Computed values

r2SCAN+rVV10 run on LiGe2SbO6 in C2/c finished: ρ_calc = 5.05 g/cm^3, energy above the convex hull of competing phases = 40 meV/atom, atomization energy per atom = 4.80 eV/atom
r²SCAN run on Sr-Mg-Al compound SrMgAl in No. 189 finished: ρ_calc = 2.65 g/cm^3, atomization energy per atom = 2.49 eV/atom, density of states at the Fermi energy = 0.73 per eV per atom
r²SCAN run on Th3Ir2ZnGa3 in P-62m, no spin finished: ρ_calc = 11.90 g/cm^3, atomization energy per atom = 5.47 eV/atom, density of states at the Fermi energy = 0.373 per eV per atom
GGA-PBE run on Ce-Hg compound CeHg2 in No. 191 finished: ρ_calc = 11.77 g/cm^3, energy above the convex hull of competing phases = -67 meV/atom, atomization energy per atom = 1.96 eV/atom, density of states at the Fermi energy = 1.85 per eV per atom
r2SCAN+rVV10 run on VTcI6 (vanadium technetium iodide) in No. 84 finished: ρ_calc = 5.09 g/cm^3, energy above the convex hull of competing phases = 3 meV/atom, atomization energy per atom = 2.99 eV/atom
r²SCAN run on Ba2ZnP2 (barium zinc phosphide) in No. 72 finished: ρ_calc = 4.65 g/cm^3, energy above the convex hull of competing phases = -53 meV/atom, atomization energy per atom = 3.57 eV/atom
r2SCAN+U run on AlCr2WO8 (aluminum chromium tungsten oxide) in No. 44 finished: ρ_calc = 6.18 g/cm^3, energy above the convex hull of competing phases = 20 meV/atom
r2SCAN+rVV10 run on Li2MoO3(TeO3) in P-3 finished: ρ_calc = 4.56 g/cm^3, energy above the convex hull of competing phases = 30 meV/atom, atomization energy per atom = 4.82 eV/atom; vs expt.: Li2MoO3(TeO3) (P21/c): density 4.548 g/cm³ (X-ray density, X-ray structure determination)
r²SCAN run on Sc6NiSi3 in P63/m finished: ρ_calc = 3.46 g/cm^3, energy above the convex hull of competing phases = 88 meV/atom, atomization energy per atom = 4.94 eV/atom, density of states at the Fermi energy = 0.63 per eV per atom
r2SCAN+rVV10 run on Ca2Zn2P2Te in No. 166 finished: ρ_calc = 4.29 g/cm^3, energy above the convex hull of competing phases = 45 meV/atom, atomization energy per atom = 3.59 eV/atom
r²SCAN run on Lu-Pt-In compound LuPtIn in No. 189 finished: ρ_calc = 12.93 g/cm^3, atomization energy per atom = 5.22 eV/atom, density of states at the Fermi energy = 0.67 per eV per atom
r2SCAN+rVV10 run on sulvanite-type copper tantalum telluride finished: ρ_calc = 7.12 g/cm^3, energy above the convex hull of competing phases = -70 meV/atom, atomization energy per atom = 4.14 eV/atom